DFT results

Ni2AuIn3 intermetallic [Cmmm, #65]
functional: MACE-MPA-0 (machine-learned potential)
incompressibility: 88 GPa

lithium ruthenium oxide (Li3RuO4) [P2/c, #13]
functional: r2SCAN and HSE06
optical dielectric constant: 4.75
ionic dielectric constant: 14.9
refractive index n: 2.18
birefringence: 0.365
below-gap reflectance: 0.138
optical polarizability: 9.41 Å³ per formula unit

palladium gallium boride (Pd8Ga2B) [C2/m, #12]
functional: DFT (r2SCAN)
magnitude of the B quadrupole coupling constant: 1.22 MHz
highest B NQR frequency: 0.631 MHz

Al3Cu electrode on a-SiO2
functional: r2SCAN with HSE06 band edges
remark: a learned potential made the glass; doubtful
Schottky barrier Φp: 5.476 eV

ZrNiIr intermetallic [P63/mmc, #194]
functional: DFT (r2SCAN)
Zr 4d contribution to N(EF) in states per eV per Zr atom: 0.34
Ni 3d contribution to N(EF) in states per eV per Ni atom: 0.47
Ir 5d contribution to N(EF) in states per eV per Ir atom: 0.50

Pb2 S3 Se3 Sn4 [P2/m, #10], Ga_{Sn} (site 1 of 2), 1 in 8
functional: hybrid DFT (HSE06)
computed ε(lowest unoccupied) − ε(highest occupied): 0.000 eV

silver magnesium gallium telluride (AgMg2GaTe4) [I-42m, #121]
functional: r2SCAN+rVV10
DOS effective mass md* of the conduction band: 0.30 m_e
electron effective density of states (Nc) at 300 K: 4.2e+18 cm^-3
CB1–CB2 separation: 0.82 eV
mh: 0.79 m_e
density-of-states mass md* for holes: 0.99 m_e
VB effective density of states at 300 K: 2.5e+19 cm^-3

magnesium zirconium telluride (MgZr2Te3) [R-3m, #166]
functional: DFT (r2SCAN)
incompressibility: 76 GPa

N9 O1 Si5 Y3 [Pbcm, #57]
functional: DFT (r2SCAN)
calculated density: 4.26 g/cm³
energy above the convex hull of competing phases: -26 meV/atom
E_coh per atom: 6.30 eV/atom

In4GaPAs4 [Cm], Sb substituting for As (site 4 of 4), 25% Sb
functional: SG4
remark: doubtful: the k-points may have missed a band edge, or a crossing of bands
computed ε(lowest unoccupied) − ε(highest occupied): 0.023 eV

K1 Na3 O6 Se2 [P-3, #147]
functional: DFT (r2SCAN)
average QTAIM atomic volume of K: 19.0 Å³
average QTAIM atomic volume of Na: 8.7 Å³
average QTAIM atomic volume of Se: 18.4 Å³
average QTAIM atomic volume of O: 17.7 Å³

AgCuAl2Te4 [I-42m], F on Te's site, in the growth that favours it most
functional: r2SCAN+rVV10 with HSE06 band edges
midgap formation energy: 2.62 eV

strontium calcium copper oxide (Sr2CaCu4O8) [Cmmm, #65]
functional: DFT (r2SCAN)
E_form: -1.72 eV/atom

ordered In0.25Al0.75As [P-43m, #215], H_{i}
functional: r2SCAN with HSE06 band edges
ε(+/-) − Ev: 0.97 eV
Ec − ε(+/-): 1.21 eV

GaNbO4 (gallium niobate) [C2/m, #12]
functional: hybrid DFT (HSE06)
computed smallest direct band-gap energy Eg,dir: 5.53 eV
computed Eg (with SOC): 5.22 eV
calculated density: 5.07 g/cm³
energy above the convex hull of competing phases: -14 meV/atom

K2Cu2OsO6 [R-3m], 189Os Mössbauer spectrum
functional: DFT (r2SCAN)
Os Mössbauer isomer shift with respect to the ¹⁸⁹Ir source: -1.83 mm/s

potassium dysprosium holmium selenide (K2DyHoSe4) [P2/m, #10]
functional: hybrid DFT (HSE06)
remark: 4f levels left out
computed smallest direct band-gap energy Eg,dir: 2.71 eV

sodium tantalum tungsten oxide (NaTaW3O12) [C2/c, #15]
functional: hybrid DFT (HSE06)
computed bandgap: 4.42 eV

CaYPtCu [Amm2]
functional: DFT (r2SCAN)
zz component of the Ca electric-field-gradient tensor in its principal axis system: -1.11 ×10²¹ V/m²
EFG asymmetry (Ca): 0.05
magnitude of the Ca quadrupole coupling constant: 1.09 MHz
highest Ca NQR frequency: 0.234 MHz
zz component of the Y electric-field-gradient tensor in its principal axis system: 5.68 ×10²¹ V/m²
EFG asymmetry (Y): 0.87

pyrite iridium ditelluride
functional: DFT (r2SCAN)
L* value: 71
colour parameter a*: -3
b* (CIELAB color): -4
C*: 5

amorphous Nb2Si2O9 on Ge
functional: dielectric-dependent PBE0
remark: a learned potential made the glass; this method failed its lab check
computed electronic band gap of the insulating layer: 6.696 eV

BaLaAu2Zn2 intermetallic [P-3m1, #164]
functional: DFT (PBEsol)
lowest q = 0 optical phonon frequency ν_opt (minus sign if imaginary): 57.26 cm⁻¹
phonon-induced electrical resistivity parallel to the basal plane at 300 K: 21.72 μΩ-cm
c-axis electron-phonon resistivity at 300 K: 67.28 μΩ-cm
λe-ph: 0.411
electronic mean free path ℓ at 300 K: 6.447 nm

Hg4 Se6 Si1 [Cc, #9]
functional: r2SCAN+rVV10
Hg 5d orbital occupancy per atom: 10
band center ε_5d − E_VBM of occupied Hg states: -6.38 eV
Si 3p orbital occupancy per atom: 2.3
Se 4p orbital occupancy per atom: 4.8
band center ε_4p − E_VBM of occupied Se states: -2.34 eV

rhombohedral AgScO2(0001)/hexagonal MoSe2(0001) interface
functional: r2SCAN+rVV10 with HSE06 band edges
valence band offset of the film with respect to the substrate: 0.38 eV
conduction band offset of the film with respect to the substrate: 2.50 eV

BaSrSn4 [P2/m]
functional: DFT (r2SCAN)
C46: 14.1 GPa

La2Si2O7 (lanthanum disilicate) [P21, #4]
functional: r2SCAN+D3(BJ)
E_form: -3.35 eV/atom

rubidium titanium bromide (RbTi2Br9) [P2/c, #13], Tb_{Rb}, in equilibrium with the phases into which the crystal would decompose
functional: r2SCAN+rVV10 with HSE06 band edges
remark: further charges may be stable
midgap formation energy: 1.01 eV

Ag1 Cu2 Sb1 Se4 [I-4, #82], (112) slab
functional: r2SCAN+rVV10
surface formation energy: 0.43 J/m²

NiAl(110) on VSi-ended V3Si(001) (A15 structure)
functional: r2SCAN+rVV10
interface separation energy: 3.89 J/m²
adhesion work (no more than twice the surface energy of the metal): 3.89 J/m²
interfacial separation: 2.01 Å

La2Zn5Al intermetallic [Cmcm, #63]
functional: DFT (r2SCAN)
L* value: 81
colour parameter a*: 0.00
b* (CIELAB color): 0.00
C*: 1

rubidium plutonium bromide (RbPu2Br6) [P-31m, #162]
functional: hybrid DFT (HSE06)
computed bandgap: 0.65 eV

rocksalt thorium monocarbide [Fm-3m, #225]
functional: hybrid DFT (HSE06)
volume: 19.2 Å3/atom